Simulation summary

Ag2ZnSnS3Se [Cm, #8] by r2SCAN meta-GGA -> cell volume V 378.9 Å³, number of formula units Z 2
cubic NbN by DFT (PBE) -> cell volume V (8 atoms) 87.23 Å³, volume per atom 10.90 Å³
YTiIr2 [P4/mmm, #123] by r²SCAN+D3(BJ) -> unit-cell volume (Z = 1) 67.96 Å³, volume per atom 16.99 Å³
Li4Ta2O7 [P4mm, #99] by r2SCAN meta-GGA -> unit cell volume (Z = 1) 149.8 Å³
B19 MoPt by r2SCAN meta-GGA -> conventional cell volume 60.48 Å³, number of atoms in the cell 4, volume per atom 15.12 Å³
AgZn2InS4 [I-42m] by r2SCAN meta-GGA -> unit cell volume (16 atoms) 350.9 Å³
CdHgZnS3 [P21, #4] by HSE06 hybrid DFT -> unit-cell volume 283.4 Å³, number of atoms in the cell 12
Ni2BO4 [Pnma, #62] by r²SCAN+U -> volume of the unit cell (28 atoms) 245.3 Å³
Ta6NbC7 [Immm, #71] by PET-OMat-S (machine-learned potential) -> unit cell volume (Z = 2) 315.1 Å³
RbSrLaI6 [P312, #149] by r²SCAN+rVV10 -> unit cell volume (9 atoms) 468.1 Å³
Ni3B [Pnma, #62] by optB86b-vdW -> unit cell volume 148.8 Å³, number of atoms in the cell 16
Li2CdSiTe4 [I-42m, #121] by PBEsol+D3(BJ) -> unit cell volume (16 atoms) 456.0 Å³